First-principles data

Mg2ZnN2 (space group P63/mmc) | HSE06 | volume of the unit cell (Z = 2) 121.6 Å³
Cs3Cr3Hg4Sb5 (space group Amm2) | r2SCAN | cell volume 1016 Å³ | number of atoms in the cell 30
Pd3V2Sb4 (space group P63/mmc) | PBE | volume of the conventional unit cell 353.9 Å³ | number of formula units Z 2 | volume per atom 19.66 Å³
Co3AuSb12 (space group R-3) | LDA | volume of the conventional unit cell (hexagonal axes) 1126 Å³ | number of formula units Z 3
Ga2CS (space group P3m1) | PET-OMAD-S (machine-learned potential) | unit-cell volume (Z = 1) 63.24 Å³ | volume per atom 15.81 Å³
Ba(BF4)F (space group P21/m) | r2SCAN | unit cell volume (14 atoms) 190.8 Å³
ScZr3 (space group P-6m2) | r2SCAN | conventional cell volume 94.84 Å³ | number of formula units Z 1
vanadium aluminium carbide MAX phase (space group P63/mmc) | r2SCAN | unit cell volume 94.62 Å³ | number of atoms in the cell 8
BaLa2Hg4 (space group Immm) | SevenNet-l3i5 (machine-learned potential) | unit cell volume 460.3 Å³ | number of atoms in the cell 14
strontium nickelate (SrNiO3) (space group P63mc) | r2SCAN+U | unit cell volume (10 atoms) 119.7 Å³
Li3NbS3Te (space group R3m) | r2SCAN | cell volume V (hexagonal axes) 708.8 Å³ | number of atoms in the cell 24 | volume per atom 29.54 Å³
Pd2ZrSn (space group Fm-3m) | r2SCAN0 | unit cell volume 282.2 Å³ | number of atoms in the cell 16
manganese diselenide (MnSe2) (space group Pa-3) | PBEsol | conventional cell volume (12 atoms) 195.0 Å³ | volume per atom 16.25 Å³
InGaAlSb3 (space group Imm2) | MACE-MPA-0 (machine-learned potential) | volume of the unit cell (12 atoms) 381.4 Å³
Ba6Zn2GaIn3 (space group Immm) | PET-OMat-S (machine-learned potential) | volume of the conventional unit cell 897.6 Å³ | number of atoms in the cell 24
Cs2ZnSnS4 (space group C2) | r2SCAN+rVV10 | unit cell volume (16 atoms) 505.6 Å³ | volume per atom 31.60 Å³
rocksalt scandium(III) nitride (space group Fm-3m) | PBEsol | cell volume (8 atoms) 89.46 Å³ | volume per atom 11.18 Å³
vacancy-ordered double perovskite Rb2PdBr6 (space group Fm-3m) | r2SCAN | cell volume V 1151 Å³ | number of atoms in the cell 36
Ru2NiAgAl6 (space group Amm2) | r2SCAN | unit cell volume 276.6 Å³ | number of atoms in the cell 20
YGe3 (space group Cmcm) | LDA | cell volume (16 atoms) 311.5 Å³
TaV3Ni4 (space group Pmm2) | PET-OMat-S (machine-learned potential) | volume of the unit cell (8 atoms) 101.5 Å³
BaTl2O4 (space group Cmcm) | PET-OMAD-S (machine-learned potential) | volume of the unit cell (28 atoms) 436.6 Å³
SmHfN2 (space group R-3m) | r2SCAN | cell volume V (hexagonal axes) 161.8 Å³ | number of atoms in the cell 12 | volume per atom 13.48 Å³
Rb2NaInBr6 (space group I4/m) | r2SCAN+rVV10 | unit cell volume (20 atoms) 648.0 Å³